Calculated properties

At the r²SCAN+rVV10 level, GaSi2HS [P3m1] shows a cell volume V (Z = 1) of 95.97 Å³.
According to SevenNet-l3i5 (machine-learned potential), Mo5TiN6 [P-3m1] has a unit cell volume (12 atoms) of 122.5 Å³.
According to DFT-PBEsol, cobalt distannide [Fm-3m] has a volume of the unit cell (Z = 4) of 228.8 Å³.
According to DFT-PBEsol, Sn6Ag4AuCo [P-3m1] has a cell volume of 254.9 Å³ and a number of formula units Z of 1.
According to PET-MAD-S 1.6 (machine-learned potential), Hf2ZrIn4 [P4/mbm] has a volume of the unit cell of 324.3 Å³ and a number of formula units Z of 2.
At the r²SCAN+rVV10 level, WMnCsCl7 [P4_2/mmc] shows a conventional cell volume (Z = 2) of 519.0 Å³.
According to revTPSS, Ba3In [P63/m] has a cell volume V (Z = 2) of 368.2 Å³.
According to DFT-PBEsol, LuYSb [P4/nmm] has a volume of the unit cell (Z = 2) of 157.6 Å³.
At the DFT-PBE level, Bi2GeO4F2 [I4/mmm] shows a cell volume (18 atoms) of 245.5 Å³.
At the PET-MAD-S 1.6 (machine-learned potential) level, CaSc2O4 [Pnma] shows a unit-cell volume (28 atoms) of 328.6 Å³.
At the DFT (r2SCAN) level, Ga2AgY2 [P4/mbm] shows a conventional cell volume of 219.6 Å³ and a number of formula units Z of 2.
At the r²SCAN+rVV10 level, Rh2KAs2 [I4/mmm] shows a unit cell volume of 209.4 Å³, a number of formula units Z of 2 and a volume per atom of 20.94 Å³.
According to PET-MAD-S 1.6+D3(BJ) (machine-learned potential), chalcopyrite silver indium diselenide has a unit cell volume of 439.7 Å³ and a number of atoms in the cell of 16.
At the optB86b-vdW level, pyrochlore ytterbium titanate shows a volume of the unit cell of 1016 Å³ and a number of atoms in the cell of 88.
According to PBE+U, TaNiNaO4 [P4_322] has a volume of the conventional unit cell (28 atoms) of 342.7 Å³.
According to vdW-DF2, CuMg [P4mm] has a conventional cell volume (Z = 3) of 99.80 Å³.
At the DFT (r2SCAN) level, Sr2ZnBi2 [Ibam] shows a cell volume of 675.0 Å³ and a number of atoms in the cell of 20.
According to PET-OMat-S (machine-learned potential), Pb7La3 [Cmmm] has a volume of the conventional unit cell (Z = 2) of 629.4 Å³.
At the DFT-PBEsol level, SnRuCo2 [Fm-3m] shows a unit cell volume (Z = 4) of 215.4 Å³.
At the DFT (r2SCAN) level, AlInAuAgTh [P4/nmm] shows a unit cell volume (Z = 2) of 217.0 Å³.
According to hybrid DFT (HSE06), SnGa4Sb2Te [I-42m] has a conventional cell volume of 471.5 Å³ and a number of atoms in the cell of 16.
At the DFT (r2SCAN) level, AlIn3 [P4/mmm] shows a volume of the conventional unit cell (4 atoms) of 95.40 Å³.
At the DFT-PBEsol level, Al2Ga2Mg [I4/mmm] shows a unit-cell volume (10 atoms) of 186.1 Å³ and a volume per atom of 18.61 Å³.
According to r²SCAN+rVV10, InSb3Te6 [R-3m] has a conventional cell volume (hexagonal axes, Z = 6) of 1946 Å³ and a volume per atom of 32.44 Å³.
At the DFT-PBEsol level, Ge5SiN8 [F-43m] shows a unit cell volume (56 atoms) of 542.0 Å³.
According to MACE-MPA-0 (machine-learned potential), PdBa2S [R-3m] has a cell volume V (hexagonal axes) of 417.3 Å³ and a number of atoms in the cell of 12.
According to DFT-PBEsol, CsCl-type CsI [Pm-3m] has a cell volume of 91.49 Å³ and a number of atoms in the cell of 2.
At the DFT-PBEsol level, Pt2PdFe [Pmmm] shows a volume of the conventional unit cell of 56.68 Å³, a number of atoms in the cell of 4 and a volume per atom of 14.17 Å³.
At the DFT-PBEsol level, In2Sc2YN5 [R-3m] shows a unit cell volume (hexagonal axes, Z = 3) of 369.6 Å³.
According to DFT (r2SCAN), PtV12Si3 [Pmmm] has a unit cell volume of 208.2 Å³ and a number of atoms in the cell of 16.
At the PET-OMat-S (machine-learned potential) level, Ag2CuSn [Pmmn] shows a volume of the conventional unit cell (Z = 2) of 143.2 Å³.
At the DFT (r2SCAN) level, B6TeO12 [R-3] shows a cell volume V (hexagonal axes) of 803.1 Å³ and a number of atoms in the cell of 57.